DFT (r2SCAN) gives RbAlP (C2/m) a net magnetization of 0.00 Bohr magnetons per atom.